When LaCo4Sn3Sb9 in R3 is calculated with Boltzmann equation in r2SCAN+rVV10, the share of the lattice thermal conductivity that is tunnelling between modes at 300 K by the Boltzmann equation in r2SCAN is 4.28 %, the ratio of the best direction's lattice thermal conductivity to the worst's at 300 K by the Boltzmann equation in r2SCAN is 1.08, the lattice thermal conductivity in its worst direction at 300 K by the Boltzmann equation in r2SCAN is 4.14 W/(m K), the mean width of the phonons, as a share of their frequency, at 300 K by the Boltzmann equation in r2SCAN is 0.73 % and the mean lattice thermal conductivity at 300 K by the Boltzmann equation in r2SCAN is 4.25 W/(m K). When Mg2Al2Se4S in P-3m1 is calculated with r2SCAN+rVV10, the field gradient Vzz (Mg) is 0.038 ×10²¹ V/m², the field gradient's asymmetry (Mg) is 0.00, the quadrupole coupling size (Mg) is 0.182 MHz, the highest NQR line (Mg) is 0.055 MHz, the field gradient Vzz (Al) is -2.32 ×10²¹ V/m² and the field gradient's asymmetry (Al) is 0.00. We ran r2SCAN+rVV10 on Nd7NiBr12 in R-3 and found that its field gradient Vzz (Ni) is 0.05 ×10²¹ V/m², its field gradient's asymmetry (Ni) is 0.00, its quadrupole coupling size (Ni) is 0.196 MHz and its highest NQR line (Ni) is 0.098 MHz. We ran MACE-MPA-0 (machine-learned potential) on CdPbTeO6 in P312 and found that its lowest optical phonon at the zone centre (negative if imaginary) is 82.40 cm⁻¹. We ran r2SCAN+D3(BJ)-ATM+SOC on a v_Cu⁰ center in Ca5Cu2Cd in I4/mcm (vs. pure elements, 32 atoms/cell) (remark: doubtful: it includes the strain energy of another functional's geometry) and found that its formation energy is 0.64 eV. We ran r2SCAN+rVV10 on Al2SbAs in I-42d and found that its elastic constant (C11) is 101 GPa, its elastic constant (C12) is 49.0 GPa, its elastic constant (C13) is 49.3 GPa, its elastic constant (C33) is 100 GPa, its elastic constant (C44) is 48.9 GPa and its elastic constant (C66) is 48.6 GPa. When ErRh3Si2 in Imma is calculated with DFT (r2SCAN), the unscreened plasma energy of free electrons is 2.61 eV, the least unscreened plasma energy over polarisations is 1.72 eV, the lowest plasmon is 19.83 eV, the sunlight absorbed by an opaque piece is 46 %, the daylight through a 10 nm film is 23 % and the width of hyperbolic range is 0.00 eV. We ran DFT (r2SCAN) on YRhZn11 in C2/m and found that its width of hyperbolic range is 0.00 eV and its mean interband ε2 from 800 to 2500 nm is 55. We ran DFT (LDA) on CdZn2Se3 in P3m1 (P = 4.5 GPa) and found that its lowest optical phonon at the zone centre (negative if imaginary) is 29.81 cm⁻¹. We ran r2SCAN+rVV10 on Na2H2P2O7·6H2O in C2/c and found that its energy above hull is 3 meV/atom, its cohesive energy is 4.08 eV/atom and its density is 1.98 g/cm³. In the lab, it shows a density of 1.85 g/cm³. When R-3 CrGeTe3(0001) on Fd-3m Ge(111) is calculated with r2SCAN+rVV10 with HSE06 band edges, the valence offset (film less substrate) is -0.403 eV. We ran r2SCAN+rVV10 on CdC6O4Cl2·3H2O in C2/c and found that its electrons per atom (filled shells, Cd 4d) is 10, its band centre from the valence band top (filled shells, Cd 4d) is -7.04 eV, its electrons per atom (filled shells, H 1s) is 0.4, its band centre from the valence band top (filled shells, H 1s) is -8.38 eV, its electrons per atom (filled shells, C 2p) is 2.2 and its band centre from the valence band top (filled shells, C 2p) is -5.97 eV.